## GdAgSn (P63mc)
r2SCAN results
dNN(Ag–Sn): 2.81 Å
dNN(Gd–Ag): 3.08 Å